Simulation summary

| Crystal | Symmetry | Method | Remark | Average electron effective mass [m0] |
|---|---|---|---|---|
| InBi$_2$SbSTe$_5$ | Pm | r²SCAN+rVV10 | doubtful | 0.28 |
| AlGaBSb$_3$ | C222$_1$ | r²SCAN | - | 0.30 |
| Li$_2$Sc$_2$Sr$_3$O$_5$Se$_2$ | I4/mmm | r²SCAN+D3(BJ) | - | 0.48 |
| Ca3Fe2O6 | I4/mmm | r²SCAN+U | - | 1.40 |
| SnCa$_2$SiAs$_4$ | I$\bar{4}$ | HSE | - | 0.53 |
| H$_3$Se$_2$ | P1 | rev-vdW-DF2 | - | 0.46 |
| TaCrLaCaO$_6$ | Pc | r²SCAN+U | - | 1.50 |
| CaHfN2 | Pmmn | BLYP | doubtful | 0.36 |